First-principles data

With r2SCAN+U+rVV10, we obtain for KTl2MnCl6 (P-1) a volume of the conventional unit cell of 281.8 Å³ and a number of atoms in the cell of 10.